First-principles data

Crystal & Space group & Case & Functional & Remark & Result & observed \\
\hline
LaGa2Al4 & Cmmm & - & r2SCAN & - & electric field gradient (EFG) V$_{zz}$ at lanthanum nuclei 4.73 ×10²¹ V/m²; asymmetry parameter η of the La EFG tensor 0.18; magnitude of C$_{Q}$(La) 23.6 MHz; max. NQR freq. (La) 5.03 MHz; electric field gradient (EFG) V$_{zz}$ at gallium nuclei 1.58 ×10²¹ V/m²; asymmetry parameter η of the Ga EFG tensor 0.60 & - \\
monoclinic CuZn$_{3}$O$_{3}$ & Pm & - & r2SCAN & - & net magnetization 0.0 μ_B/atom & - \\
orthorhombic KHg(CN)$_{2}$Cl·H$_{2}$O & Pnma & - & r2SCAN+rVV10 & - & avg. Bader vol. (K) 20.6 Å^3; avg. Bader vol. (Hg) 22.4 Å^3; avg. Bader vol. (C) 12.9 Å^3; avg. Bader vol. (O) 19.3 Å^3; avg. Bader vol. (N) 22.4 Å^3; avg. Bader vol. (H) 2.5 Å^3 & - \\
ZnAuSb & P63mc & - & HSE06 & - & average DOS within approximately ±0.2 eV of the Fermi level 0.290 states/eV per atom & - \\
monoclinic W$_{5}$Nb$_{3}$ & Pm & - & LDA & - & average DOS within approximately ±0.2 eV of the Fermi level 0.789 states/eV per atom & - \\
tetragonal LaNiPdSb$_{2}$ & P4/nmm & - & r2SCAN & - & Ni–Sb nearest-neighbor distance 2.51 angstrom; Pd–Sb nearest-neighbor distance 2.70 angstrom; La–Pd nearest-neighbor distance 3.40 angstrom & - \\
cubic Co$_{2}$AlGe & Fm-3m & - & PBEsol & - & lowest zone-center optical phonon frequency (negative if imaginary) 202.6 cm^-1 & - \\
RuO2 & P42/mnm & +4.5% shear strain between [110] and [001] & LDA & - & calculated E$_{g}$ 0.0 eV & unstrained RuO2 (rutile, P42/mnm): band gap = 0 eV (metallic, no gap) \\
hexagonal Mg$_{5}$Bi & P-62m & (10-10)-oriented surface, 19.2-Å-thick slab & rMS-RPBEl & - & average DOS within approximately ±0.2 eV of the Fermi level 0.501 states/eV per atom & - \\
triclinic Ba$_{2}$Cu(AsO$_{4}$)$_{2}$ & P-1 & - & r2SCAN+U & - & avg. Bader vol. (Ba) 23.7 Å^3; avg. Bader vol. (Cu) 10.8 Å^3; avg. Bader vol. (As) 7.8 Å^3; avg. Bader vol. (O) 15.6 Å^3 & - \\
monoclinic ZrTi$_{2}$V$_{3}$C$_{6}$ & C2/m & substitutional Mn on the Ti site (Mn$_\text{Ti}$), site fraction 1/4 & HSE06 & doubtful: it includes the strain energy of another functional's geometry & ΔE$_{sub}$ 3.5 eV & - \\
cubic LuS(100)/cubic SrTiO$_{3}$(100) interface & - & - & r2SCAN+rVV10 & this method failed a lab check: work of separation & work of separation 3.02 J/m^2 & - \\